DFT results

PET-OMat-S (machine-learned potential) run on wolframite indium orthotantalate (#13), -1% biaxial strain in the (001) plane finished: lowest optical phonon at the zone centre (negative if imaginary) = 103.4 cm⁻¹